First-principles data

compound, symmetry, functional, result
CaGeMn2N4, "Pm, monoclinic", r2SCAN meta-GGA, unit-cell volume 179.7 Å³; number of atoms in the cell 16
Ba7BiCu4Ir4O24, "P1, triclinic", r²SCAN+U, cell volume 1069 Å³; number of formula units Z 2; volume per atom 13.36 Å³
AsLa6P3S2, "C2/m, monoclinic", r²SCAN+rVV10, unit cell volume 651.8 Å³; number of atoms in the cell 24
InAlSTe, C2, DFT (PBEsol), volume of the unit cell (16 atoms) 432.3 Å³
HgZnS2, P3m1, Stillinger-Weber (force field), unit cell volume (8 atoms) 178.6 Å³; volume per atom 22.33 Å³
Al2In2NP3, "Pmm2, orthorhombic", GFN1-xTB (tight binding), unit cell volume 169.0 Å³; number of formula units Z 1; volume per atom 21.13 Å³
As4Ni8TiZr, "Cmmm, orthorhombic", PET-OMat-S (machine-learned potential), volume of the conventional unit cell 368.1 Å³; number of formula units Z 2; volume per atom 13.15 Å³
Ba2Ag4Ga3Sn, P-4m2, r2SCAN meta-GGA, volume of the conventional unit cell (10 atoms) 242.9 Å³
Ba2C2Os, "P4122, tetragonal", r2SCAN meta-GGA, cell volume V 488.4 Å³; number of atoms in the cell 20
Cl8Ga2InNa, "P-3, trigonal", r²SCAN+rVV10, cell volume V 317.2 Å³; number of atoms in the cell 12
HfS3Se3SnZr, "Cm, monoclinic", rev-vdW-DF2, unit cell volume (Z = 2) 436.4 Å³
W2S3Se, Imm2, r²SCAN+D3(BJ), cell volume V (24 atoms) 447.0 Å³
ScZr2, "Immm, orthorhombic", r2SCAN meta-GGA, conventional cell volume (Z = 2) 141.6 Å³
Cs2Mg4SSe3, "Amm2, orthorhombic", DFT (PBEsol), cell volume V 589.5 Å³; number of formula units Z 2; volume per atom 29.48 Å³
Cs2SnF6, P-3m1, r2SCAN meta-GGA, unit cell volume 173.2 Å³; number of atoms in the cell 9
AgAl3La, "I4mm, tetragonal", AM05, unit-cell volume (10 atoms) 206.5 Å³
BGe6In8O28P, "P1, triclinic", r2SCAN meta-GGA, unit cell volume 555.3 Å³; number of atoms in the cell 44
AsB3Ga2InSb5, "Pmm2, orthorhombic", r2SCAN meta-GGA, volume of the unit cell (12 atoms) 278.5 Å³
CdHgSSe, "Cc, monoclinic", Stillinger-Weber (force field), volume of the conventional unit cell 422.5 Å³; number of atoms in the cell 16; volume per atom 26.40 Å³
Cl6Ga3In3Se5Te, "P1, triclinic", HSE06 hybrid DFT, unit cell volume (Z = 1) 572.6 Å³; volume per atom 31.81 Å³
Al5AsO12SiSr4, "I-4, tetragonal", r2SCAN meta-GGA, cell volume (Z = 2) 800.4 Å³
CdHg3O4, Pm, PET-MAD-S 1.6+D3(BJ) (machine-learned potential), unit cell volume 121.3 Å³; number of atoms in the cell 8
Li2AlO2F, P-3m1, r2SCAN meta-GGA, unit cell volume (Z = 2) 95.52 Å³; volume per atom 7.960 Å³
Na6P4O10·4H2O, "P-1, triclinic", r²SCAN+rVV10, volume of the unit cell (32 atoms) 351.7 Å³